Computed values

Calculations on HfNbC$_2$ [P6$_3$/mmc] with time-dependent r2SCAN yield a main peak position of the TDDFT energy-loss function of 23.2 eV.